Calculated properties

* Tb2GeB2O8 (Pbcn, orthorhombic): DFT-r2SCAN electrons per atom (filled shells, B 2p) 1.0, band centre from the valence band top (filled shells, B 2p) -5.10 eV, electrons per atom (filled shells, O 2p) 4.9, band centre from the valence band top (filled shells, O 2p) -2.48 eV
* LiCuAsP3 (P21): r2SCAN+rVV10 bulk modulus 69 GPa
* Ba2Cu3AgO4 (barium copper silver oxide) (C2/m, monoclinic), under 4.5 GPa: DFT-PBEsol lowest optical phonon at the zone centre (negative if imaginary) 14.54 cm⁻¹
* Hf3Zr3FeBi2 (P-62m): TPSS density of states within about 0.2 eV of the Fermi level 0.976 states/eV per atom
* Sc3SbO7 (C2221): DFT-r2SCAN electrons per atom (filled shells, Sc 3d) 1.1, band centre from the valence band top (filled shells, Sc 3d) -2.58 eV, electrons per atom (filled shells, Sb 5s) 0.6, band centre from the valence band top (filled shells, Sb 5s) -8.24 eV, electrons per atom (filled shells, Sb 5p) 1.0, band centre from the valence band top (filled shells, Sb 5p) -5.09 eV
* Hf-Au-Al compound HfAuAl2 (P4/mmm, tetragonal): DFT-r2SCAN mean Bader basin volume (Hf) 15.0 Å³, mean Bader basin volume (Au) 26.4 Å³, mean Bader basin volume (Al) 13.4 Å³
* ZnCoCr4O8 (F-43m), (100) surface, ending in half a plane of Zn over 2 O: r2SCAN+U mean surface energy 1.77 J/m², filled surface states above valence top 0.62 eV, empty surface states below conduction bottom 0.44 eV, mean tensile surface stress averaged over directions -0.7 N/m
* W3MoTe8 (P-6m2): r2SCAN+rVV10 hole mass (in the ab plane) 0.64 m_e, hole mass (along c) 4.6 m_e